DFT results

| compound | space group | case | theory | remark | result | experiment |
|---|---|---|---|---|---|---|
| β-SbO2 | - | antimony vacancy, site 4e at 0 0.21 0.25 | r2SCAN with HSE06 band edges | - | transition level above valence band (-2/-3) 1.45 eV; transition level below conduction band (-2/-3) 2.06 eV | - |
| YInNb2O8 | P2 | - | PET-OMAD-S (machine-learned potential) | - | volume 12.2 Å³ per atom | - |
| Ba3ZnON2 | P4/mmm | - | r2SCAN meta-GGA | without LO-TO splitting | highest zone-center phonon frequency 650 cm⁻¹ | - |
| Ge2Te3 | P-31m | - | r2SCAN+rVV10 | - | free path beyond which half of the heat is carried at 300 K by the Boltzmann equation in r2SCAN 30.6 nm; share of the heat-carrying phonons' scattering that is by four-phonon collisions at 300 K by the Boltzmann equation in r2SCAN 6.0 % | - |
| C38H20N4O2 | P-1 | - | HSE06 hybrid DFT | - | calculated least direct gap 1.31 eV; calculated band gap with spin-orbit coupling 1.29 eV | - |
| ZrNiIn | P-62m | - | r2SCAN meta-GGA | - | colour CIELAB (L*) 80; colour CIELAB (a*) 0.00; colour CIELAB (b*) 2; colour CIELAB (C*) 2 | - |
| alpha-Zr(SO4)2 | - | - | r2SCAN meta-GGA | - | rms displacement at 298 K (Zr, a) 0.068 Å; rms displacement at 298 K (Zr, b) 0.070 Å; rms displacement at 298 K (Zr, c) 0.071 Å; rms displacement at 298 K (S, a) 0.068 Å; rms displacement at 298 K (S, b) 0.073 Å; rms displacement at 298 K (S, c) 0.078 Å | - |
| Sr2InRh3O8 | R3m | - | SevenNet-l3i5 (machine-learned potential) | - | formation energy -1.44 eV per atom | - |
| Ti4ZnGe7 | I-4m2 | - | r2SCAN meta-GGA | - | mean Bader charge (Ti) 1.29 e; mean Bader charge (Zn) -0.05 e; mean Bader charge (Ge) -0.73 e | - |
| Mo2TcC | R-3m | spin-orbit: if heavy | r2SCAN with the coupling to phonons | - | Sommerfeld coefficient γ in r2SCAN, with any correction for spin-orbit coupling 15.63 mJ/(mol K²) | - |
| AgZnGaS3 | Cm | fluorine atom occupying a sulfur lattice site, site 2a at 0.5 0 0.7, in the growth that favours it most | r2SCAN with HSE06 band edges | - | formation energy with Fermi level in mid gap 1.05 eV | - |
| cassiterite (SnO2) | - | +2.4% biaxial strain in the (110) plane | HSE06 hybrid DFT | - | calculated band gap 2.28 eV | SnO2 (P42/mnm): band gap = 3.5 eV (n-type electrode) |
| Ni2Pt4Cu3 | C2/m | - | r2SCAN+SOC | - | spin magnetisation 0.26 T | - |
| Ca2Sn2AsP | - | slab model of the (110) surface, about 12 Å thick | DFT (PBEsol) | - | work function 3.91 eV | - |
| Hf2ZrVN4 | P3m1 | - | DFT (PBEsol) | - | lowest optical phonon at the zone centre (negative if imaginary) 95.30 cm⁻¹; resistivity from phonons at 300 K (in the basal plane) 104.3 μΩ cm; resistivity from phonons at 300 K (along c) 36.74 μΩ cm; electron-phonon coupling constant λ 0.695; electrons' mean free path at 300 K 2.473 nm | - |
| Zn2In2GaAs3Te2 | C2 | - | r2SCAN meta-GGA | - | electronic permittivity by r2SCAN 10.53 | - |
| NiRuSbO6 | P-31c | at 600 K | r2SCAN+U | - | lattice thermal conductivity (a) 5.7 W/(m K); lattice thermal conductivity (b) 5.7 W/(m K); lattice thermal conductivity (c) 3.8 W/(m K) | - |
| Hg24Cd7MoSe32 | Cm | - | r2SCAN+rVV10 | - | largest atomic moment 1.79 μB; magnetisation 0.00 T; size of the spin polarisation at Fermi level 0.00 %; lead of parallel spins over the best other order -17 meV per magnetic atom | - |
| AuGaGe | F-43m | - | r2SCAN meta-GGA | - | nearest neighbours (Au–Ga) 2.67 Å; nearest neighbours (Au–Ge) 2.67 Å | - |
| Al5GaSe6 | Cm | - | HSE06+D3(BJ) | - | bulk modulus 36 GPa | - |
| BiAlTeO6 | P-31c | - | r2SCAN meta-GGA | - | formation energy -1.83 eV per atom | - |
| Ca5YSe6 | C2/m | - | r2SCAN+rVV10 | - | elastic constant (C11) 109 GPa; elastic constant (C12) 28.6 GPa; elastic constant (C13) 38.5 GPa; elastic constant (C22) 110 GPa; elastic constant (C23) 38.8 GPa; elastic constant (C33) 98.9 GPa | - |
| BaSrZn2O2Se2 | P3m1 | lithium atom occupying a strontium lattice site | r2SCAN with HSE06 band edges | further charges may be stable | zero phonon line (electron capture at charge 0) 2.37 eV; relaxation energy (electron capture at charge 0) 0.66 eV; mean phonon energy (electron capture at charge 0) 27 meV; lower bound on the Huang Rhys factor (electron capture at charge 0) 24.0; classical barrier to nonradiative capture (electron capture at charge 0) 1.12 eV; emission peak if radiative (electron capture at charge 0) 1.71 eV | - |
| Ni2Cu | P-3m1 | - | r2SCAN+SOC | - | magnetic anisotropy constant -0.79 MJ/m³; magnetic anisotropy energy -0.080 meV per magnetic atom; spin magnetisation 0.45 T | - |